Computed values

With r2SCAN, with a core hole, we obtain for Pb5Al2Te8 (P-3m1) (element: Te) a mean EB(Te 3d5/2) with the core hole included of 572.50 eV and a site-to-site spread in Te 3d5/2 binding energy (max − min) of 1.45 eV.